formula, symmetry, system, experiment, method, remark, result
ScRhTe, F-43m, -, -, r2SCAN+SOC, "The undoped crystal's own electrons and holes change the coefficient by 10 μV/K or more up to 10¹⁹ per cm³ at 900 K, and the second set's often at heavier doping and lower temperature too. Those values hang on the gap, and on giving electrons and holes the same relaxation time. r2SCAN usually makes a gap too narrow. HSE06 gives these bands a gap of 0.91 eV", undoped Seebeck coefficient α at 600 K (scattering rate ∝ DOS) 580 uV/K; undoped Seebeck coefficient α at 900 K (scattering rate ∝ DOS) 397 uV/K
cubic Na2MnH6, Fm-3m, -, -, PBEsol, -, K0 22 GPa
Ti3S, R-3c, -, -, HSE06, -, formation energy from the elements -0.66 eV/atom
hexagonal Ti4CuInC2, P-6m2, -, -, HSE03, -, V/N 14.0 Å3/atom
monoclinic ordered ZnTe0.5Se0.5, Cm, -, -, r2SCAN+SOC, -, VB spin splitting 0.00 meV; α (VB spin splitting) 0.06 eV Å; CB spin splitting 0.00 meV; CB spin-splitting coefficient α 0.08 eV Å
Ce2HoYN4, P2/m, -, -, r²SCAN, -, minimum holmium–nitrogen bond distance d_min 2.46 Å; minimum yttrium–nitrogen bond distance d_min 2.47 Å; minimum cerium–nitrogen bond distance d_min 2.50 Å
orthorhombic Zn2TaN3, Cmc21, -, -, r²SCAN, -, "relative permittivity εr (electronic contribution, averaged over directions) 6.354; zero-frequency electronic refractive index (directional average) 2.521"
rhombohedral Ti3NbC2N2, R-3m, at 6 GPa, -, PET-MAD-S 1.6 (machine-learned potential), -, V/N 9.9 Å3/atom
tetragonal ScHf4Zr4, I4/mmm, -, -, r²SCAN, -, formation energy from the elements 0.07 eV/atom
trigonal K2PdF6, P-3m1, -, -, r²SCAN, -, K phonon band center 117 1/cm; Pd phonon band center 274 1/cm; F phonon band center 301 1/cm
Sc6Co5, Immm, (001) surface, -, r²SCAN, -, surface energy γ 1.52 J/m²
Fr2AgBiF6, Fm-3m, -, -, r2SCAN shifted to the HSE06 gap+SOC, -, direct absorption onset at α = 10 μm⁻¹ 4.53 eV; 589 nm absorption coefficient due to k-conserving transitions 0.00 per μm; theoretical maximum power conversion efficiency of a 0.5 μm thick solar cell from direct absorption 0.0 %
rhombohedral Sr6Os2ON6, R-3, -, -, r²SCAN, -, magnitude of CQ(O) 0.240 MHz; O NQR frequency ν_NQR (highest line) 0.072 MHz; principal EFG component Vzz at the N site 2.19 ×10²¹ V/m²; N quadrupolar asymmetry parameter ηQ 0.57; magnitude of CQ(N) 1.08 MHz; N NQR frequency ν_NQR (highest line) 0.967 MHz
LaYPt10, Pmmm, -, -, r²SCAN, -, imaginary part of the dielectric constant due to interband transitions at 3 eV 14; imaginary part of the dielectric constant due to interband transitions at 5 eV 7.1
monoclinic C2H2N4O3, P21/c, -, -, r2SCAN+rVV10, -, formation energy from the elements -0.27 eV/atom
LuAlSn, P-6m2, -, -, PBEsol, -, lowest optical-branch frequency at the BZ center (negative for an imaginary mode) 72.97 1/cm
TaRhB, Cmcm, -, -, r²SCAN, -, Rh local moment 0.11 Bohr magnetons
La2GaSi2, Immm, -, -, r²SCAN, -, partial DOS of La 5d states at EF per eV and La atom 0.87; partial DOS of La 4f states at EF per eV and La atom 0.074; partial DOS of Ga 4s states at EF per eV and Ga atom 0.086; partial DOS of Ga 4p states at EF per eV and Ga atom 0.23; partial DOS of Si 3p states at EF per eV and Si atom 0.31
tetragonal Zn2SiTe4, I-4, -, -, r2SCAN+rVV10, -, net spin moment 0.00 μ_B/atom
rhombohedral RbZn2(BO3)Br2, R32, -, -, r²SCAN, -, energy above the hull (EAH) 0.0 meV atom⁻¹; energy of cohesion 4.27 eV/atom; ρ 3.42 g/cm^3
BaCdIn3, I4mm, -, -, HSE06, -, calculated electronic band gap 0.00 eV
MgO, -, complex of hydrogen at an interstitial site and oxygen-site fluorine, -, HSE06, -, metastable (2+/+) thermodynamic transition level above the valence band edge 4.85 eV; metastable (2+/+) thermodynamic transition level below the conduction band edge 1.69 eV; metastable (+/0) thermodynamic transition level above the valence band edge 2.55 eV; metastable donor ionization energy (+/0) 3.99 eV
orthorhombic Y3GaO6(110)/orthorhombic TaVO5(100) interface, -, -, -, r2SCAN+rVV10, -, ideal work of separation 1.44 J/m²; minimum interfacial distance 1.93 Å; interfacial dipole -2.24 eV
monoclinic Mn2VSbO6, P21/c, -, -, r2SCAN+U, -, site-averaged Mn spin moment (incl. induced contributions) 5 Bohr magnetons; site-averaged V spin moment (incl. induced contributions) 2 Bohr magnetons
hexagonal KSnSb, P63mc, electrons, -, r2SCAN+SOC, "The undoped crystal's own electrons and holes change the coefficient by 10 μV/K or more up to 10¹⁸ per cm³ at 600 K and up to 10¹⁹ at 900 K, and the second set's often at heavier doping and lower temperature too. Those values hang on the gap, and on giving electrons and holes the same relaxation time. r2SCAN usually makes a gap too narrow. HSE06 gives these bands a gap of 0.64 eV", thermopower at 600 K for a doping level of 1e+18 cm⁻³ -509 uV/K; thermopower at 600 K for a doping level of 1e+19 cm⁻³ -394 uV/K; thermopower at 600 K for a doping level of 1e+20 cm⁻³ -206 uV/K; thermopower at 600 K for a doping level of 1e+21 cm⁻³ -70 uV/K
C14 TmMg2, -, -, -, r²SCAN, -, nearest-neighbour spacing d(Mg–Mg) 2.91 Å; minimum thulium–magnesium bond distance d_min 3.48 Å
tetragonal GaAsO4, I41/amd, -, "GaAsO4 (P3121): formation enthalpy -240.6 kcal/mol, or -1.739 eV/atom (298 K)", MS0, -, formation energy from the elements -1.41 eV/atom
amorphous Fe66B13Co11Mo10, -, -, -, r²SCAN, a learned potential made the glass, harmonic vibrational heat capacity per unit mass at 500 K 0.438 J/g·K; harmonic vibrational heat capacity per unit mass at 600 K 0.444 J/g·K
monoclinic VP2, C2/m, -, -, LDA, doubtful: it includes the strain energy of another functional's geometry, formation energy from the elements -0.74 eV/atom
Y3Ni7Rh2, R-3m, -, -, r²SCAN, -, free-carrier plasma frequency 2.74 eV; r.m.s. Fermi speed 2.06 ×10⁵ m/s; ρ0λ product 16.2 ×10⁻¹⁶ Ω m²; lowest free-carrier plasma energy 2.62 eV; plasma frequency along the direction where it is highest 2.80 eV; ρλ product along the best axis 15.8 ×10⁻¹⁶ Ω m²
CaAl2SiO6, C2, -, -, r²SCAN, signs depend on the cell's orientation, Pockels coefficient r52 0.02 pm/V; Pockels coefficient r61 -0.02 pm/V
beta-Ga2O3, C2/m, complex of gallium-site magnesium and gallium-site aluminum, -, HSE06, -, pairing energy (> 0 is attractive) for Fermi level at the host's own trapped hole's level 0.17 eV; pairing energy (> 0 is attractive) for Fermi level in the middle of the gap 0.02 eV; pairing energy (> 0 is attractive) for Fermi level at the conduction band minimum 0.02 eV; pairing energy (> 0 is attractive) for neutral pair from neutral constituents 0.06 eV